Br1 Cu1 N1 (P21/c, monoclinic) was studied in r²SCAN+rVV10, where its cell volume equals 255.5 Å³ and its number of formula units Z equals 4. Hf2 Hg2 U1 (I4/mmm, tetragonal) was studied in r²SCAN, where its volume of the conventional unit cell (10 atoms) equals 222.6 Å³. CsRbK2OBr2 (I4mm) was studied in r²SCAN+rVV10, where its conventional cell volume (Z = 2) equals 468.0 Å³. Within SevenNet-l3i5 (machine-learned potential), Co1 Cu1 Pt2 (I-4m2, tetragonal) is found to have a volume of the unit cell (8 atoms) of 109.3 Å³.